r²SCAN+rVV10 run on monoclinic ZrTeS₂ (P2₁/m, no. 11), at a temperature of 600 K finished: frequency at 50% cumulative lattice thermal conductivity = 49 cm⁻¹, frequency at 90% cumulative lattice thermal conductivity = 137 cm⁻¹